[PBEsol] MoRuIrO₆ (molybdenum ruthenium iridium oxide) [No. 156], (0001) plane strained biaxially by -1.2%: lattice strain Δd/d0 of the (0001) planes = 1.183 %
[r2SCAN] B₂AsSb [No. 160], (0001) plane strained biaxially by +2.4%: lattice strain Δd/d0 of the (0001) planes = -0.560 %
[r²SCAN+D3(BJ)] TiMoS4 [P-6m2], -1% biaxial strain in the (0001) plane: lattice strain Δd/d0 of the (0001) planes = 0.371 %
[r²SCAN+rVV10] GeSb₂S₄ [No. 166], (0001) plane strained biaxially by -3%: lattice strain Δd/d0 of the (0001) planes = 2.666 %
[HSE06+D3] As₂Se₃ (arsenic triselenide) [No. 164], (0001) plane strained biaxially by +0.8%: lattice strain Δd/d0 of the (0001) planes = -0.524 %
[r2SCAN] Ba₂BiNbO₆ (barium bismuth niobium oxide) [No. 148], (0001) plane strained biaxially by +2%: lattice strain Δd/d0 of the (0001) planes = -1.774 %
[HSE06] Ca₂AuO₂Cl [No. 166], (0001) plane strained biaxially by -1%: lattice strain Δd/d0 of the (0001) planes = 0.642 %